First-principles data

Task: estimate the r2SCAN+rVV10 result for the P63/mmc Ti2AlC(0001)/I4/mcm RbN3(001) interface.
Answer: d_min (film–substrate) 1.91 Å and interfacial dipole energy 1.15 eV

Q: What does DFT (r2SCAN) give for InLaS2 [R-3m, #166] (biaxial ε_∥ = -3%, (0001) plane) (remark: doubtful)?
A: The electron effective mass m* is 1.21 mₑ.

Task: estimate the DFT (r2SCAN) result for zinc dinitrate [Pa-3, #205].
Answer: maximum phonon frequency 1486 cm^-1, highest zone-centre LO frequency 1478 cm^-1, phonon band center 559 cm^-1, θ_D (from mean phonon frequency) 1073 K, width of the largest phonon bandgap 445 cm^-1 and zero-point vibrational energy 104.0 meV/atom

Task: estimate the an optimally tuned hybrid (PBE-based) result for BiAsO3 [P21/c, #14].
Answer: tuned short-range Fock exchange fraction α 22.5 % and quadratic spread of the Wannier function used to tune the functional 1.20 Å²

Q: What does DFT (r2SCAN) give for Al8Mn4Yb [I4/mmm, #139]?
A: The cell volume per atom is 15.5 Å^3/atom.

Q: What does r2SCAN + spin-orbit coupling give for conduction electrons in SnHfCa2O6 [P21/c, #14]?
A: The Seebeck coefficient α for a doping density of 1e+18/cm³ at room temperature is -490 μV/K, the Seebeck coefficient α for a doping density of 1e+19/cm³ at room temperature is -299 μV/K, the Seebeck coefficient α for a doping density of 1e+20/cm³ at room temperature is -145 μV/K and the Seebeck coefficient α for a doping density of 1e+21/cm³ at room temperature is -50 μV/K.

Q: What does r2SCAN+rVV10 give for C6H10F6N2Si [P2/c, #13]?
A: The VB1–VB2 splitting is 0.00 eV.

Q: What does DFT (r2SCAN) give for TiHfCAs [P63mc, #186]?
A: The wavelength of the dip in R(λ) is 450 nm and the reflectance at the dip is 42 %.